{"formula": "RbBa₂MnCl₈ (rubidium barium manganese chloride)", "sg": "#2", "xc": "r²SCAN+U+rVV10", "⟨V_Bader⟩(Rb) [Å^3]": 29.1, "⟨V_Bader⟩(Ba) [Å^3]": 26.3, "⟨V_Bader⟩(Mn) [Å^3]": 9.6, "⟨V_Bader⟩(Cl) [Å^3]": 32.1}
{"formula": "Tb-Fe-Al compound TbFe₄Al₈", "sg": "#139", "xc": "r²SCAN", "⟨V_Bader⟩(Tb) [Å^3]": 16.5, "⟨V_Bader⟩(Fe) [Å^3]": 20.0, "⟨V_Bader⟩(Al) [Å^3]": 11.7}